Computed values

BaCo3Cu2 (space group P6/mmm)
functional: HSE06
elastic modulus C13: 35.47 GPa
elastic modulus C33: 132.7 GPa
elastic modulus C44: 26.76 GPa
highest spin moment of any atom: 1.908 μ_B
Poisson's ratio (Voigt–Reuss–Hill average): 0.303
polycrystalline longitudinal sound velocity: 3.828 km/s

calcium cyanamide (space group P6_3/mmc)
functional: r²SCAN
elastic modulus C13: 55.76 GPa
elastic modulus C33: 218.5 GPa
elastic modulus C44: 4.66 GPa
Poisson's ratio (Voigt–Reuss–Hill average): 0.389

ordered Cd0.4Zn0.6Se0.2Te0.8 (space group R3m)
functional: PBEsol
elastic modulus C13: 30.72 GPa
elastic modulus C33: 86.57 GPa
elastic modulus C44: 16.77 GPa
Poisson's ratio (Voigt–Reuss–Hill average): 0.322
polycrystalline longitudinal sound velocity: 3.592 km/s
shear sound speed (polycrystalline): 1.843 km/s

B4P2AsSb (space group P-4m2)
functional: HSE06
elastic modulus C13: 71.66 GPa
elastic modulus C33: 302.6 GPa
elastic modulus C44: 155.2 GPa
Poisson's ratio (Voigt–Reuss–Hill average): 0.145
empirically estimated Vickers hardness: 20.75 GPa
polycrystalline longitudinal sound velocity: 8.437 km/s

YAgSe2 (space group P-3m1)
functional: PBEsol
elastic modulus C13: 46.08 GPa
elastic modulus C33: 118.1 GPa
elastic modulus C44: 14.59 GPa
Poisson's ratio (Voigt–Reuss–Hill average): 0.353
polycrystalline longitudinal sound velocity: 3.893 km/s
shear sound speed (polycrystalline): 1.857 km/s

CaYSbS (space group R3m)
functional: PBEsol
elastic modulus C13: 40.61 GPa
elastic modulus C33: 93.46 GPa
elastic modulus C44: 48.60 GPa
Poisson's ratio (Voigt–Reuss–Hill average): 0.244
polycrystalline longitudinal sound velocity: 4.715 km/s
shear sound speed (polycrystalline): 2.741 km/s

CsMg4SbBi2 (space group P4/mmm)
functional: r²SCAN
elastic modulus C13: 10.60 GPa
elastic modulus C33: 32.28 GPa
elastic modulus C44: 11.97 GPa
Poisson's ratio (Voigt–Reuss–Hill average): 0.220
polycrystalline longitudinal sound velocity: 3.031 km/s
shear sound speed (polycrystalline): 1.817 km/s

VRuPd2 (space group P4/mmm)
functional: r²SCAN
elastic modulus C13: 178.6 GPa
elastic modulus C33: 365.2 GPa
elastic modulus C44: 151.1 GPa
Poisson's ratio (Voigt–Reuss–Hill average): 0.290
polycrystalline longitudinal sound velocity: 6.098 km/s
shear sound speed (polycrystalline): 3.317 km/s

CaLa2ZrO6 (space group R3)
functional: PBEsol
elastic modulus C13: 64.48 GPa
elastic modulus C33: 124.1 GPa
elastic modulus C44: 53.83 GPa
Poisson's ratio (Voigt–Reuss–Hill average): 0.288
polycrystalline longitudinal sound velocity: 5.716 km/s
shear sound speed (polycrystalline): 3.116 km/s

Cs2ZnCl4 (space group I4/mmm)
functional: PBEsol+D3(BJ)
elastic modulus C13: 16.92 GPa
elastic modulus C33: 51.25 GPa
elastic modulus C44: 1.47 GPa
Poisson's ratio (Voigt–Reuss–Hill average): 0.380
polycrystalline longitudinal sound velocity: 2.973 km/s
shear sound speed (polycrystalline): 1.307 km/s

TiSiC2 (space group P-4m2)
functional: LDA
elastic modulus C13: 146.7 GPa
elastic modulus C33: 312.1 GPa
elastic modulus C44: 47.60 GPa
Poisson's ratio (Voigt–Reuss–Hill average): 0.367
polycrystalline longitudinal sound velocity: 8.718 km/s
shear sound speed (polycrystalline): 3.998 km/s

ScPt2In (space group P4/mmm)
functional: HSE06
elastic modulus C13: 115.6 GPa
elastic modulus C33: 231.0 GPa
elastic modulus C44: 65.41 GPa
Poisson's ratio (Voigt–Reuss–Hill average): 0.343

BaIn2SnO6 (space group R3)
functional: PBEsol
elastic modulus C13: 83.66 GPa
elastic modulus C33: 190.0 GPa
elastic modulus C44: 43.48 GPa
Poisson's ratio (Voigt–Reuss–Hill average): 0.328
polycrystalline longitudinal sound velocity: 5.394 km/s
shear sound speed (polycrystalline): 2.728 km/s

CsAg2TlSe2 (space group P-3m1)
functional: GAM
elastic modulus C13: 11.44 GPa
elastic modulus C33: 27.95 GPa
elastic modulus C44: 8.84 GPa
Poisson's ratio (Voigt–Reuss–Hill average): 0.287
polycrystalline longitudinal sound velocity: 2.535 km/s
shear sound speed (polycrystalline): 1.386 km/s

ordered Zr0.5Ti0.5NiSi (space group P-4m2)
functional: r²SCAN
elastic modulus C13: 98.92 GPa
elastic modulus C33: 286.5 GPa
elastic modulus C44: 93.66 GPa
Poisson's ratio (Voigt–Reuss–Hill average): 0.254
polycrystalline longitudinal sound velocity: 7.132 km/s
shear sound speed (polycrystalline): 4.094 km/s

InGaAl5Sb7 (space group R3m)
functional: r²SCAN
elastic modulus C13: 27.12 GPa
elastic modulus C33: 106.9 GPa
elastic modulus C44: 27.36 GPa
Poisson's ratio (Voigt–Reuss–Hill average): 0.257
empirically estimated Vickers hardness: 4.679 GPa
polycrystalline longitudinal sound velocity: 4.533 km/s